DFT results

With DFT-r2SCAN, we obtain for Mg$_2$BaF$_6$ (P4/mmm, #123) an enthalpy of formation of -3.92 eV atom⁻¹. With DFT-r2SCAN, we obtain for CdPb5Se3Te3 (P3m1) a softest optical mode frequency at q = 0 (negative if unstable) of 18.81 1/cm. Calculations on alpha-GaCuO$_2$ with r²SCAN+D3 (remark: the highest polar mode's) yield a TO(Γ) frequency of 631 1/cm. With r²SCAN+U, we obtain for VMgSi$_2$O$_6$ (C2/c, #15) a mean atoms-in-molecules (AIM) charge on Mg of 1.77 e, a mean atoms-in-molecules (AIM) charge on V of 1.53 e, a mean atoms-in-molecules (AIM) charge on Si of 3.32 e and a mean atoms-in-molecules (AIM) charge on O of -1.66 e. Calculations on AuNiBa$_5$ (C2/c, #15) with DFT-r2SCAN yield a cell volume per atom of 48.6 A^3/atom. With DFT-HSE06, we obtain for Cs2NiPo2 (Immm) a theoretical min. direct gap of 1.831 eV. With r²SCAN+rVV10 shifted to the HSE06 gap, we obtain for Rb12O5F2 (C2/m) a theoretical E$_{onset}$ − E$_g$ of 0.53 eV, a direct absorption onset at α = 10 μm⁻¹ of 3.41 eV, an α at 589 nm (direct transitions only) of 0.00 per μm and a theoretical maximum power conversion efficiency of a 0.5 μm thick solar cell from direct absorption of 8.8 %. Calculations on Cu$_7$Co$_2$ (P$\bar{3}$1m, #162) with DFT-PBEsol (remark: without LO-TO splitting) yield a maximum zone-center phonon frequency (no LO-TO splitting) of 253 1/cm. Calculations on the (11-20) surface of Ni2GaSbO6 (R3) (ending in O over O and O and, on the other side, ending in O over O, O and Ni2GaSb) with r²SCAN+U yield a mean specific surface energy of 1.80 J/m^2, an offset of occupied surface levels above the VB edge of 1.12 eV, a lowest empty surface level below the bottom of the conduction band of 0.31 eV and an average isotropic surface stress (positive = tensile) of 1.2 N/m. With DFT-r2SCAN, we obtain for Rh$_5$MnSe$_8$ (F$\bar{4}$3m, #216) an EFG V$_{zz}$ (Mn) of 0.00 ×10²¹ V/m². With r²SCAN+rVV10, we obtain for C$_{32}$H$_{36}$N$_8$O$_2$Tl$_2$ (P$\bar{1}$, #2) a second-order elastic constant C$_{24}$ of 2.3 GPa, a second-order elastic constant C$_{25}$ of -1.3 GPa, a second-order elastic constant C$_{26}$ of -0.1 GPa, a second-order elastic constant C$_{34}$ of -0.3 GPa, a second-order elastic constant C$_{35}$ of 2.4 GPa and a second-order elastic constant C$_{36}$ of -0.7 GPa. Calculations on Ga$_4$Pt$_4$Sc$_3$ (Immm, #71) with DFT-r2SCAN yield an EFG V$_{zz}$ (Ga) of -5.22 ×10²¹ V/m², a quadrupole asymmetry parameter for gallium of 0.00, an absolute value of the nuclear quadrupole coupling constant of gallium of 21.6 MHz and a highest-frequency Ga NQR line of 10.8 MHz.